Calculated properties

hexagonal Ta5Ge3C (P63/mcm) was studied in r2SCAN, where its 450 nm reflectance equals 48 %, its 550 nm reflectance equals 54 %, its 633 nm reflectance equals 55 % and its 650 nm reflectance equals 57 %.
monoclinic Sr2Cu(PO4)2 (C2/m) was studied in r2SCAN, where its elastic tensor component C11 equals 134 GPa, its elastic tensor component C12 equals 50.3 GPa, its elastic tensor component C13 equals 41.9 GPa, its elastic tensor component C22 equals 198 GPa, its elastic tensor component C23 equals 28.8 GPa and its elastic tensor component C33 equals 110 GPa.
Within r2SCAN+rVV10, trigonal Sb2Se (P-3m1) is found to have a 450 nm reflectance of 63 %, a 550 nm reflectance of 61 %, a 633 nm reflectance of 60 % and a 650 nm reflectance of 60 %.
Within r2SCAN, orthorhombic LaYPd2In4 (Amm2) is found to have a cell volume per atom of 23 Å^3/atom.
Within r2SCAN, rhombohedral Eu6UO12 (R-3) is found to have an effective DOS Nv (T = 300 K) of 7e+20 cm⁻³, an energy separation to the next valence band of the same spin of 0.00 eV and a magnitude of the VBM offset between spin channels of 1.15 eV.
Within r2SCAN+rVV10, tetragonal TiTaSe (P4/nmm) is found to have a g(EF) of 0.55 per eV per atom.
Within r2SCAN, tetragonal ZnCrN2 (I-42d) is found to have a Cr quadrupolar coupling constant CQ (absolute value) of 7.48 MHz, a frequency of the uppermost Cr NQR line of 3.74 MHz, a N-site Vzz of -0.60 ×10²¹ V/m², a N-site field-gradient asymmetry parameter of 0.16, a N quadrupolar coupling constant CQ (absolute value) of 0.295 MHz and a frequency of the uppermost N NQR line of 0.233 MHz.
monoclinic Y3FeAg (P21/m) was studied in r2SCAN, where its cell volume per atom equals 25 Å^3/atom.